Calculated properties

Calculations on the La 3d core level of cubic Laves phase LaRh2 (reference: fcc lanthanum, in space group 225) with DFT (r2SCAN) yield a core-level shift of 0.18 eV, an initial-state term of the binding energy shift ΔEB of -1.06 eV and a final-state contribution to the core-level shift of 1.23 eV.